r2SCAN gives Zr5Al2Te2 (Cmce) a formation energy per atom of -0.76 eV/atom. r2SCAN gives Ni3IrGa (P21/c, No. 14) a formation energy per atom of -0.17 eV/atom. r2SCAN gives KTlCa2F8 (Pmmm, No. 47) a formation energy per atom of -3.28 eV/atom. AM05 predicts that Pd3PtGeSi3 (P4mm, No. 99) (remark: doubtful: it includes the strain energy of another functional's geometry) has a formation energy per atom of -0.38 eV/atom. r²SCAN+rVV10 predicts that CrTc9As19Te (Pm, No. 6) has a formation energy per atom of -0.24 eV/atom. r2SCAN gives NiPdAu (Cmcm, No. 63) a formation energy per atom of -0.01 eV/atom. r2SCAN gives Ba2PoO5 (C2/c, No. 15) a formation energy per atom of -2.02 eV/atom. rev-vdW-DF2 predicts that terbium iron garnet (Tb3Fe5O12) has a formation energy per atom of -2.34 eV/atom. r²SCAN+rVV10 predicts that NO2F (Cmcm) has a formation energy per atom of -0.54 eV/atom. r2SCAN gives La3YNi2Ti2O12 (P-1) a formation energy per atom of -3.19 eV/atom. MS-B86bl gives MgHf2 (R-3m, No. 166) (remark: doubtful: it includes the strain energy of another functional's geometry) a formation energy per atom of 0.05 eV/atom. PBEsol gives MoRhAl (I4mm) a formation energy per atom of -0.49 eV/atom. r2SCAN gives Cs2CdU3O12 (R-3m, No. 166) a formation energy per atom of -2.63 eV/atom. r2SCAN predicts that Lu3Ge2Si2 (Immm, No. 71) has a formation energy per atom of -0.70 eV/atom. PET-OMAD-S (machine-learned potential) gives CaZnBi (I4/mmm) a formation energy per atom of -0.41 eV/atom. PET-MAD-S 1.6 (machine-learned potential) gives RbCaLuF6 (P-6, No. 174) a formation energy per atom of -4.04 eV/atom.